Calculated properties

Nb8C5N [Cmmm] / DFT (LDA) / unit cell volume 337.8 Å³ / number of atoms in the cell 28
In2Ga3N3Sb2 [R3m] / r²SCAN+SOC / unit cell volume (hexagonal axes) 561.6 Å³ / number of atoms in the cell 30
AlB2-type ZrB2 [P6/mmm] / RPBE / cell volume 31.32 Å³ / number of formula units Z 1
Na [C2/m] / EAM (force field) (remark: doubtful: it relaxed to a cell whose proportions differ from the given one's by over 8%) / volume of the conventional unit cell (6 atoms) 247.3 Å³ / volume per atom 41.21 Å³
Hf2Zr2Al3 [P6/mmm] / MACE-MPA-0 (machine-learned potential) / unit-cell volume 135.9 Å³ / number of atoms in the cell 7
Pd5In [P-6m2] / optPBE-vdW / conventional cell volume 99.83 Å³ / number of atoms in the cell 6 / volume per atom 16.64 Å³
K3NbO4 [Imm2] / DFT-PBEsol / unit cell volume (Z = 2) 362.9 Å³ / volume per atom 22.68 Å³
alpha-LiAlO2 [R-3m] / r²SCAN+D3(BJ) / unit cell volume (hexagonal axes) 94.14 Å³ / number of atoms in the cell 12
B2 PtAl / DFT-PBE / cell volume V 29.60 Å³ / number of atoms in the cell 2 / volume per atom 14.80 Å³
Nb4P4SeS3 [C2] / SevenNet-0 (machine-learned potential) / unit cell volume 413.0 Å³ / number of formula units Z 2
Ti2Sb2TeSe [Imm2] / PET-OMat-S (machine-learned potential) / volume of the unit cell 268.3 Å³ / number of atoms in the cell 12 / volume per atom 22.36 Å³
K2ZrTaS6 [Fm-3m] / DFT (LDA) / conventional cell volume 919.7 Å³ / number of formula units Z 4
Sr4IrAu [P4/mmm] / DFT-PBEsol / cell volume V 195.9 Å³ / number of formula units Z 1
Ti [P6/mmm] / PET-MAD-S 1.6 (machine-learned potential) / unit-cell volume (3 atoms) 51.37 Å³
Cu6InAl6 [Immm] / DFT-r2SCAN / volume of the unit cell (Z = 2) 370.8 Å³ / volume per atom 14.26 Å³
CoGaGe [F-43m] / DFT-PBEsol / cell volume V 173.0 Å³ / number of atoms in the cell 12